DFT results

formula; symmetry; method; remark; result
Pt₃SSe₃Te₂; P3m1; DFT (LDA); doubtful: it relaxed to a cell whose proportions differ from the given one's by over 8%; "conventional cell volume 183.4 Å³; number of formula units Z 1"
Ba₄Sb₂S; I4/mmm; DFT-r2SCAN; -; "unit-cell volume (Z = 2) 615.1 Å³; volume per atom 43.94 Å³"
Ca₃Si₂P₄; P2₁/c; DFT-r2SCAN; -; "conventional cell volume 787.0 Å³; number of atoms in the cell 36; volume per atom 21.86 Å³"
TiWCuAl; F-43m; PET-MAD-S 1.6 (machine-learned potential); -; unit-cell volume (Z = 4) 234.5 Å³
Cs2Rb2K3NaS4; Fmm2; MACE-MPA-0+D3(BJ) (machine-learned potential); -; "volume of the conventional unit cell 1564 Å³; number of formula units Z 4; volume per atom 32.59 Å³"
Ni₂TiSrSb₂; R3m; BLYP; -; unit cell volume (hexagonal axes, 18 atoms) 406.6 Å³
RhNiF₆; P3̄; DFT-r2SCAN; -; "cell volume V (24 atoms) 272.0 Å³; volume per atom 11.33 Å³"
K2HgF6; Fm-3m; DFT-PBEsol; -; unit cell volume (Z = 4) 586.6 Å³